DFT results

* tetragonal La2PdTi3O10 (I-4m2, tetragonal): SevenNet-0 (machine-learned potential) conventional cell volume (Z = 2) 404.4 Å³
* BaCa2Ge2 (P21/m): r2SCAN conventional cell volume 308.2 Å³, number of atoms in the cell 10
* tetragonal WMoO6 (P4/nmm, tetragonal): PET-OMAD-S (machine-learned potential) cell volume V 223.2 Å³, number of formula units Z 2
* orthorhombic Bi2ZrO5 (Pnma, orthorhombic): r2SCAN+rVV10 unit cell volume 461.4 Å³, number of formula units Z 4
* hexagonal Li2Ba2SbBi (P-6m2, hexagonal): PET-OMat-S (machine-learned potential) volume of the unit cell (Z = 1) 199.5 Å³
* rock-salt GaN (Fm-3m, cubic): PBEsol conventional cell volume (Z = 4) 75.24 Å³
* cubic HgTe (F-43m, cubic): r2SCAN conventional cell volume (Z = 4) 284.6 Å³, volume per atom 35.58 Å³
* trigonal Hf6ScGaN (P3m1, trigonal): r2SCAN-L cell volume 174.4 Å³, number of formula units Z 1, volume per atom 19.38 Å³